C11H8BrN3O [P-1] by r2SCAN+rVV10 shifted to the HSE06 gap => refractive index at long wavelengths 1.88, electronic permittivity 3.54, refractive index at 589 nm 1.96, birefringence at long wavelengths 0.600, birefringence at 589 nm 0.721, Abbe number 13
KNH2 [P21/m] by r2SCAN+rVV10 shifted to the HSE06 gap => refractive index at long wavelengths 1.60, electronic permittivity 2.56, refractive index at 589 nm 1.63, birefringence at long wavelengths 0.079, birefringence at 589 nm 0.106, Abbe number 29
Cs2SrCo3F12 [C2/m] by r2SCAN+U shifted to the HSE06 gap => refractive index at long wavelengths 1.60, electronic permittivity 2.56, refractive index at 589 nm 1.58, birefringence at long wavelengths 0.093, birefringence at 589 nm 0.135, onset of direct absorption at 1 per μm 1.51 eV
KLiZnCl4 [P21/m] by r2SCAN+rVV10 shifted to the HSE06 gap => refractive index at long wavelengths 1.67, electronic permittivity 2.77, refractive index at 589 nm 1.69, birefringence at long wavelengths 0.027, birefringence at 589 nm 0.028, Abbe number 47